The (001) surface of RaSn2O5 (C2/c) was studied in DFT (r2SCAN), where its depth of the conduction band minimum below the vacuum level in semilocal DFT equals 0.82 eV and its surface ionization potential (semilocal DFT) equals 3.85 eV.